[r2SCAN+rVV10] KPaBr5 in C2/c: electrons per atom (filled shells, K 3p) = 6.0, band centre from the valence band top (filled shells, K 3p) = -14.15 eV, electrons per atom (filled shells, Pa 6d) = 2.2, electrons per atom (filled shells, Pa 5f) = 1.9, band centre from the valence band top (filled shells, Pa 5f) = -1.24 eV, electrons per atom (filled shells, Br 4p) = 5.3
[r2SCAN] CaPtInSn in Amm2: electrons per atom (filled shells, Sn 5s) = 1.5, band centre from the Fermi level (filled shells, Sn 5s) = -7.74 eV, electrons per atom (filled shells, Sn 5p) = 3.0, band centre from the Fermi level (filled shells, Sn 5p) = -3.26 eV
[r2SCAN+U] Tl2Ba3SrCu2HgO10 in I4mm: electrons per atom (filled shells, Tl 6s) = 1.0, band centre from the valence band top (filled shells, Tl 6s) = -6.84 eV, electrons per atom (filled shells, Tl 6p) = 0.7, band centre from the valence band top (filled shells, Tl 6p) = -4.40 eV, electrons per atom (filled shells, Ba 5p) = 5.9, band centre from the valence band top (filled shells, Ba 5p) = -11.63 eV
[r2SCAN] Bi6MgO4(PO4)4 in P-1: electrons per atom (filled shells, Bi 6s) = 1.8, band centre from the valence band top (filled shells, Bi 6s) = -7.86 eV, electrons per atom (filled shells, Bi 6p) = 1.3, band centre from the valence band top (filled shells, Bi 6p) = -3.65 eV, electrons per atom (filled shells, P 3p) = 1.0, band centre from the valence band top (filled shells, P 3p) = -5.09 eV
[r2SCAN] Sr3Pt3Ga2 in Pnma: electrons per atom (filled shells, Pt 5d) = 9.3, band centre from the Fermi level (filled shells, Pt 5d) = -3.04 eV, electrons per atom (filled shells, Ga 4s) = 1.4, band centre from the Fermi level (filled shells, Ga 4s) = -6.51 eV, electrons per atom (filled shells, Ga 4p) = 2.5, band centre from the Fermi level (filled shells, Ga 4p) = -2.86 eV
[r2SCAN+rVV10] CdSnSbP in Cc: electrons per atom (filled shells, Cd 4d) = 10, band centre from the valence band top (filled shells, Cd 4d) = -8.72 eV, electrons per atom (filled shells, Sn 5s) = 1.3, band centre from the valence band top (filled shells, Sn 5s) = -8.23 eV, electrons per atom (filled shells, Sn 5p) = 2.3, electrons per atom (filled shells, Sb 5s) = 1.7
[r2SCAN] Li2RaSe2 in I4/mmm: electrons per atom (filled shells, Se 4p) = 5.4, band centre from the valence band top (filled shells, Se 4p) = -1.47 eV
[r2SCAN+rVV10] Rb10Te4Se in I4/m: electrons per atom (filled shells, Se 4p) = 5.4, band centre from the valence band top (filled shells, Se 4p) = -0.26 eV